Computed values

Task: estimate the PBEsol result for CaWO4 (I41/a).
Answer: cell volume V 308.3 Å³ and number of atoms in the cell 24

Q: What does r2SCAN give for La2CoIn5Ga5 (I-4m2, tetragonal)?
A: The conventional cell volume (Z = 2) is 597.1 Å³.

Task: estimate the LAK result for Si3GeO8 (P2, monoclinic).
Answer: cell volume 97.40 Å³ and number of atoms in the cell 12

Task: estimate the r2SCAN result for MgZn2Te3 (Cm, monoclinic).
Answer: unit cell volume 727.1 Å³ and number of atoms in the cell 24